| compound | symmetry | system | theory | result |
|---|---|---|---|---|
| Cu6Sr2As5 | No. 139 | (101)-oriented surface, 4.1 Å film | r²SCAN+rVV10+SOC | work function 3.7 eV |
| W2IrB2 | Immm | - | r2SCAN meta-GGA | reflectance at a wavelength of 450 nm 56 %; reflectance at a wavelength of 550 nm 58 %; reflectance at a wavelength of 633 nm 60 %; reflectance at a wavelength of 650 nm 60 % |
| Pd3Y2Si2 | No. 12 | - | r2SCAN meta-GGA | resistivity × MFP, worst axis 40.3 ×10⁻¹⁶ Ω m² |
| Nb3TaLi4O12 | No. 146 | - | r2SCAN meta-GGA | Ta 5d electron count per atom (filled states) 2.3; occupied Ta 5d band centre relative to the VBM -3.28 eV; Nb 4d electron count per atom (filled states) 2.5; occupied Nb 4d band centre relative to the VBM -3.33 eV; O 2p electron count per atom (filled states) 4.9; occupied O 2p band centre relative to the VBM -1.88 eV |